{"formula": "K4Ru2OCl10", "sg": "I4/mmm, No. 139", "case": "substitutional F on the O site, in equilibrium with the host's decomposition products", "xc": "r2SCAN+rVV10 with HSE06 band edges", "formation energy with Fermi level at valence band top (charge +1) [eV]": -1.02, "formation energy with Fermi level at valence band top (charge 0) [eV]": 0.17}
{"formula": "Ti3Tc2Zn", "sg": "P4/mmm, No. 123", "xc": "DFT (r2SCAN)", "formation energy [eV/atom]": -0.49}